DFT results

At the B3LYP level, spinel zinc thiochromite (remark: the highest of several) shows a zone-centre longitudinal optic mode frequency of 386 cm-1.

According to LDA, orthorhombic ZrSnS3 in Pnma (remark: the highest of several in any direction) has a zone-centre longitudinal optic mode frequency of 338 cm-1.